Calculated properties

BaCuBi (P6₃/mmc, no. 194) was studied in r2SCAN+rVV10, where its plasmonic quality −ε1/ε2 at 532 nm equals 0.00, its reflectance at 532 nm equals 48 %, its transmittance of daylight through a film 10 nm thick equals 28 % and its contrast of the reflectance between polarisations at 532 nm equals 12 points.